formula; symmetry; method; remark; result
trigonal Na2SnBr6; P-31m, no. 162; HSE06; -; "calculated lowest direct bandgap 2.95 eV; calculated Eg^SOC 2.84 eV; calculated Eg^dir (with SOC) 2.84 eV"
triclinic ordered Mg2.875Cd0.125N2; P1, no. 1; r2SCANh; -; "calculated lowest direct bandgap 2.59 eV; density 3.02 g/cc"
monoclinic K2PbIn2O6; C2/m, no. 12; HSE06; -; calculated lowest direct bandgap 3.19 eV
monoclinic C4H5N9Zn; P2_1/c, no. 14; r2SCAN+rVV10; -; calculated lowest direct bandgap 4.39 eV
cubic Rb2BiPuO6; Fm-3m, no. 225; r2SCAN+U; -; "calculated lowest direct bandgap 1.53 eV; calculated Eg^SOC 0.77 eV"
monoclinic CdPu2O8; C2/m, no. 12; r2SCAN; -; "calculated lowest direct bandgap 1.03 eV; calculated Eg^SOC 0.72 eV"
triclinic C10H12Nd2O14; P-1, no. 2; r2SCAN+rVV10; 4f levels left out; calculated lowest direct bandgap 4.13 eV
monoclinic Tl2CuPu3O12; C2/m, no. 12; HSE06; -; calculated lowest direct bandgap 2.37 eV
FrCaBr3; Pm-3m; HSE06; -; "calculated lowest direct bandgap 5.74 eV; calculated Eg^SOC 5.42 eV; calculated Eg^dir (with SOC) 5.51 eV"
leiteite (ZnAs2O4); -; HSE06; -; "calculated lowest direct bandgap 5.00 eV; calculated Eg^SOC 4.84 eV"
monoclinic ZnCrO4; C2/m, no. 12; HSE06; -; "calculated lowest direct bandgap 3.59 eV; calculated Eg^SOC 3.59 eV"
Pb3SnSe4; P4/mmm; HSE06; -; "calculated lowest direct bandgap 0.14 eV; calculated Eg^SOC 0.00 eV"
monoclinic Nd(IO3)3; P2_1/c, no. 14; HSE06; 4f levels left out; "calculated lowest direct bandgap 4.91 eV; calculated Eg^SOC 4.82 eV; calculated Eg^dir (with SOC) 4.82 eV"
PuBO3; P21/m; HSE06; -; calculated lowest direct bandgap 3.31 eV
tetragonal AgGaSiS4; I-4, no. 82; HSE06; -; "calculated lowest direct bandgap 3.86 eV; calculated Eg^SOC 3.42 eV"
orthorhombic LaHfTaO6; P2_12_12_1, no. 19; HSE06; -; "calculated lowest direct bandgap 5.66 eV; density 8.21 g/cc; energy relative to competing phases 2 meV atom⁻¹"
tetragonal Ca3SnTe4; P4/mmm, no. 123; HSE06; -; calculated lowest direct bandgap 0.97 eV
monoclinic C18H20O8P2Pb; C2, no. 5; HSE06; -; "calculated lowest direct bandgap 5.17 eV; calculated Eg^SOC 5.15 eV; calculated Eg^dir (with SOC) 5.17 eV"
rhombohedral Rb2Na2BaSb2; R-3m, no. 166; HSE06; -; "calculated lowest direct bandgap 1.42 eV; calculated Eg^SOC 1.11 eV; calculated Eg^dir (with SOC) 1.23 eV"
rhombohedral Pb2TeI2; R-3m, no. 166; HSE06+D3; -; "calculated lowest direct bandgap 1.91 eV; calculated Eg^SOC 0.99 eV; density 7.10 g/cc; energy relative to competing phases 12 meV atom⁻¹"
monoclinic CaCuP2O7; P2_1/c, no. 14; r2SCAN0; -; calculated lowest direct bandgap 5.85 eV
orthorhombic LaMgON; Pmc2_1, no. 26; r2SCAN; -; calculated lowest direct bandgap 1.49 eV
GdIrZn4; F-43m; r2SCAN; -; "calculated lowest direct bandgap 0.97 eV; calculated Eg^SOC 0.81 eV"
Li2FeV(PO4)2(OH)2; P-1; HSE06; -; calculated lowest direct bandgap 2.72 eV